First-principles data

1. GaAs0.107P0.893 in P6_3mc, configurationally random alloy: HSE06 band gap from the valence band maximum to the conduction band edge near k = (0.45, 0, 0.33) 2.16 eV, separation between the VBM and the conduction-band M valley 2.17 eV
2. ScNb0.35Ta0.65O4 in P2/c, random alloy: HSE06 band gap from the valence band maximum to the conduction band edge near k = (0.44, 0, 0.47) 5.48 eV, band gap from the valence band maximum to the conduction band edge near k = (0.33, 0, 0.37) 5.51 eV, band gap from the valence band maximum to the conduction band edge near k = (0.49, 0.5, 0.25) 5.55 eV, band gap from the valence band maximum to the conduction band edge near k = (0, 0.5, 0.33) 5.57 eV, band gap from the valence band maximum to the conduction band edge near k = (0.07, 0, −0.35) 5.63 eV, band gap from the valence band maximum to the conduction band edge near k = (0.37, 0, 0.05) 5.65 eV
3. Al0.255Ga0.745As in F-43m, configurationally random alloy: HSE06 bandgap Eg (VBM → CB at L) 1.96 eV, X-valley bandgap measured from the VBM 2.06 eV